Formula & Space group & Case & Functional & Transition level ε(+/-) measured from the VBM [eV] & Transition level ε(+/-) measured down from the CBM [eV] \\
\hline
SrBe$_2$N$_2$ & I4/mcm, no. 140 & hydrogen in an interstitial position (H$_{i}$) & DFT-HSE06 & 2.22 & 0.84 \\